First-principles data

| Formula | Space group | Case | Theory | Remark | Result |
|---|---|---|---|---|---|
| ordered Ba0.5Sr0.5Al2S2Se2 | C222 | under an applied pressure of 6 GPa | r2SCAN | - | softest optical mode frequency at q = 0 (negative if unstable) 24.90 cm-1; orientationally averaged electronic relative permittivity ε_r,∞ 4.904; direction-averaged n(0) 2.214 |
| Ti3Al4C6 | R-3m | - | r2SCAN | - | Ti 3d partial density of states at the Fermi level per eV per Ti atom 0.22; Al 3p partial density of states at the Fermi level per eV per Al atom 0.017; C 2p partial density of states at the Fermi level per eV per C atom 0.21 |
| CsZnBi intermetallic | P4/nmm | - | r2SCAN+rVV10 | - | K_0 19 GPa |
| alpha-calcium fluoride | - | defect pair of a H interstitial and an Y substitutional on Ca | HSE06 | the host may rearrange around Y_Ca–H_i(-2); the host may rearrange around Y_Ca(-1) | complex binding energy (Fermi level at the conduction band minimum, energy cost of separating the pair) -0.05 eV |
| barium magnesium antimonide (BaMg2Sb2) | P-3m1 | - | AFQMC on cohesion (with the RPA's size correction) | - | auxiliary-field QMC cohesive energy E_coh 3.11 eV atom⁻¹; relative correlation contribution to the cohesive energy 43 % |
| K2(NO2)(NO3) | Pmn21 | - | r2SCAN | - | formation enthalpy -1.02 eV atom⁻¹ |
| zinc nickel oxide (Zn10Ni3O16) | C2/m | (310) face, spin polarization neglected | r2SCAN | - | surface energy per unit area 1.09 J/m2 |
| CuFe5P6O24 | R3 | - | r2SCAN+U shifted to the HSE06 gap | - | refractive index at 589 nm (E ⊥ c) 2.50; n_c(589 nm) 2.61 |
| rubidium aluminum sulfide (Rb3AlS3) | C2/m | - | HSE06 | - | calculated bandgap 3.83 eV |
| LaNiP | P63/mmc | - | r2SCAN | - | % change in a per 1% change in cell volume 0.27; Δc/c_0 in percent at a ΔV/V_0 of 1% 0.45 |
| Ca2Ni3IrGe4 | P-4m2 | - | r2SCAN | - | (ρλ)_max (worst transport axis) 50.3 ×10⁻¹⁶ Ω m² |
| monoclinic AlNbO4 | C2/m | - | r2SCAN+D3(BJ) | - | orientationally averaged electronic relative permittivity ε_r,∞ 3.899; direction-averaged n(0) 1.975 |
| iron diselenide (FeSe2) | Pa-3 | - | HSE06+SOC | - | Seebeck coefficient S (undoped, DOS scattering, 900 K) -838 μV/K |
| Bi24B2O39 | P1 | - | r2SCANh, of the electrons alone, at long wavelengths | - | Δn 0.028; refr. index 2.276 |
| magnesium niobium vanadium nitride (Mg2Nb3VN6) | P63/mcm | double counting: fixed, bands: pbesol, kelvin: 600 | PBEsol+DMFT at 600 K with a fixed double counting | - | minimum of the magnetic-ion character at the VBM and at the CBM (DMFT, 0 if gapless or if the gap is set by a wide band) 0.00 % |
| Y3RhPd2Ga3 intermetallic | P-62m | - | r2SCAN | - | calculated density 7.525 g/cm³; mean nearest-neighbor separation 2.755 Å; a 7.258 Å; c-axis lattice parameter 3.829 Å; ⟨d_NN⟩ (Y site, 13-fold coordination) 3.187 Å |
| MgSb2O4 | P42/mbc | Cl on O's site, site 8h at 0.13 0.4 0 | r2SCAN with HSE06 band edges | further charges may be stable | number of unpaired electrons (q = +1) 0.00; number of unpaired electrons (q = 0) 1 |
| Mn2CeGe4O12 | P4/nbm | - | r2SCAN+U | - | Ge quadrupolar coupling magnitude 36.9 MHz; highest nuclear quadrupole resonance frequency of germanium 6.10 MHz |
| Ti2AlN on InGaAs2(001) | - | - | r2SCAN | - | interface energy per unit area -0.366 J/m2 |
| LaNi2Cu intermetallic | R3m | - | r2SCAN | - | per-atom electron population of the occupied La(5d) states 2.3; occupied La 5d band centre relative to E_F -2.53 eV; per-atom electron population of the occupied La(4f) states 0.2; occupied La 4f band centre relative to E_F -1.98 eV; per-atom electron population of the occupied Ni(3d) states 8.9; occupied Ni 3d band centre relative to E_F -1.75 eV |
| Rb2NaCeF6 | I4/m | - | r2SCAN+U | - | calculated smallest direct band-gap energy E_g,dir 2.39 eV |
| Mg3Ga3Sn intermetallic | P63/m | - | r2SCAN | - | unscreened free-carrier plasma energy ħω_p 5.77 eV; lowest principal unscreened plasma frequency 5.31 eV; energy of the lowest-lying plasmon 13.17 eV; plasmonic figure of merit −ε′/ε″ at 633 nm 1.2; total solar absorptance of an opaque surface 17 %; light transmittance τ_v of a 10 nm layer 10 % |
| Ruddlesden-Popper ZrBa2S4(110) surface | - | terminated by a half-occupied layer of S over Ba2ZrS2 | r2SCAN+rVV10 | - | mean in-plane tensile surface stress 0.4 N/m |
| K2OsO6H4 | I4/mmm | - | r2SCAN | - | calculated density 4.41 g/cm³ |